At the r2SCAN+rVV10 level, Ti2SnO5 in C2/m shows a calculated band gap of 0.96 eV.

According to HSE06, CH in R-3m has a calculated band gap of 4.74 eV.

According to HSE06, PbZrO3 in Amm2 has a calculated band gap of 3.69 eV.

According to HSE12, SnGeO4 in C2/m has a calculated band gap of 4.61 eV.

According to HISS, Pb2CdSnS4 in Pmm2 has a calculated band gap of 0.27 eV.

According to HSE06, GeIBr in P-3m1 (m/n superlattice, m = 2, n = 2) has a calculated band gap of 2.84 eV.

At the HSE06 level, RbBi in P21/c shows a calculated band gap of 0.82 eV.

According to r²SCAN, GaAl7 in Fm-3m has a calculated band gap of 0.00 eV.

According to HSE06, NaGaO2 in Pna21 has a calculated band gap of 4.66 eV.

According to HSE06, Nb3VS8 in R-3m has a calculated band gap of 0.00 eV.

According to DD-RSH-CAM with spin-orbit coupling, LiMgGeO2(BO3) in Pbam has a calculated band gap of 7.78 eV.

At the r²SCAN level, Ag6CdF12 in R-3 shows a calculated band gap of 0.00 eV.

At the HSE06 level, Cu2In in C2/c (-1.2% biaxial strain parallel to (010)) shows a calculated band gap of 0.00 eV.

According to WC, Mg3ZnO4 in P-43m has a calculated band gap of 2.70 eV.

According to PBEsol+DMFT, VIr3 in Pmmn has a calculated band gap of 0.00 eV.

According to LDA, MgHfO3 in R3c has a calculated band gap of 5.33 eV.

According to r²SCAN, CaHf(AsO4)2 in C2/m has a calculated band gap of 4.17 eV.

According to HSE06, Mg2AuSn in P4/mmm has a calculated band gap of 0.00 eV.

At the r²SCAN level, CsKPbTiO4 in R3 shows a calculated band gap of 4.45 eV.

At the HSE06 with spin-orbit coupling level, Ag2MoI4O14 in C2/c (on the r2SCAN structure) shows a calculated band gap of 3.14 eV.

At the rev-vdW-DF2 level, VNb3C2N2 in P4/mmm shows a calculated band gap of 0.00 eV.

According to HSE06, Rb2LiBP2 in C2/m has a calculated band gap of 2.39 eV.

According to HSE06, FrGaSe2 in C2/c has a calculated band gap of 3.39 eV.

At the PBEsol level, MgCuSb in P63mc shows a calculated band gap of 0.00 eV.

According to r2SCAN+rVV10, C18H30CoN8O10 in P-1 has a calculated band gap of 1.86 eV.

According to HSE06, Li3CrF6 in R3 has a calculated band gap of 6.03 eV.

At the r²SCAN level, Li3AgCl4 in R3m shows a calculated band gap of 3.19 eV.

Experimentally, NiAl (CsCl structure, Pm-3m) has a band gap of 0 eV (metallic, no gap). At the HSE06 level, NiAl in R-3m shows a calculated band gap of 0.00 eV.

According to r2SCAN+rVV10, InIrSe3 in C2/m has a calculated band gap of 0.35 eV.

According to PBEsol, Nb6Cr7 in R-3m has a calculated band gap of 0.00 eV.

As measured, CaCl2 (Pnnm) has a band gap of 10.5 eV (single crystal, XPS and quantum yield). At the evGW@r2SCAN level, CaCl2 in Fm-3m shows a calculated band gap of 7.99 eV.

At the HSE06 level, TiSnO4 in Cmm2 shows a calculated band gap of 3.61 eV.